Simulation summary

Hf2Pt3Zn2 in C2/m / r2SCAN meta-GGA / real permittivity ε′ at 633 nm: 0.74 / ε$_{2}$ at 633 nm: 18
Y6Ge2TeSe3 in C2/m / r2SCAN+rVV10 / real permittivity ε′ at 633 nm: 4.7 / ε$_{2}$ at 633 nm: 8.6
ZrFe$_{4}$Sn in No. 216 / r2SCAN meta-GGA / real permittivity ε′ at 633 nm: -3.0 / ε$_{2}$ at 633 nm: 32
ZrTiRu in No. 74 / r2SCAN meta-GGA / real permittivity ε′ at 633 nm: 1.4 / ε$_{2}$ at 633 nm: 27
Sr$_{2}$CaZn$_{2}$Ge$_{2}$ in No. 166 / r2SCAN+rVV10 / real permittivity ε′ at 633 nm: 10 / ε$_{2}$ at 633 nm: 12
CaGe in No. 63 / r2SCAN meta-GGA / real permittivity ε′ at 633 nm: 13 / ε$_{2}$ at 633 nm: 6.9
Cr5B2P in I4/mcm / r2SCAN meta-GGA / ε$_{2}$ at 633 nm: 25
VFe$_{2}$Pd in No. 123 / r2SCAN meta-GGA / real permittivity ε′ at 633 nm: 6.4 / ε$_{2}$ at 633 nm: 36